Simulation summary

formula	symmetry	functional	result
niobium dioxide	Cmmm	r2SCAN+rVV10	conventional cell volume 281.8 Å³; number of formula units Z 8; volume per atom 11.74 Å³
α-V2O5	Pmmn	PBEsol	conventional cell volume 176.9 Å³; number of formula units Z 2
hafnium selenite	P-3	PBE	conventional cell volume (Z = 1) 172.5 Å³; volume per atom 19.17 Å³
LaHS2	P21/m	PBEsol+D3	conventional cell volume (8 atoms) 168.1 Å³
Zn5S2Se3	I-4m2	PBE	conventional cell volume 442.0 Å³; number of formula units Z 2
AlIn2GaO6	R3	SevenNet-0 (machine-learned potential)	conventional cell volume (hexagonal axes) 337.9 Å³; number of formula units Z 3; volume per atom 11.26 Å³
K2Na2BeP2	R-3m	r2SCAN+rVV10	conventional cell volume (hexagonal axes) 572.7 Å³; number of atoms in the cell 21
LaIr3B	Pm-3m	PBE	conventional cell volume 79.90 Å³; number of formula units Z 1
Sr2SiS4	P21/m	PBEsol	conventional cell volume (Z = 2) 331.7 Å³
MoSTe	R3m	LDA	conventional cell volume (hexagonal axes, 9 atoms) 179.2 Å³; volume per atom 19.91 Å³
Ba8PbGe7O24	P1	HSE06	conventional cell volume (40 atoms) 699.2 Å³; volume per atom 17.48 Å³
TiO2-II	Pbcn	GFN1-xTB (tight binding)	conventional cell volume 109.9 Å³; number of atoms in the cell 12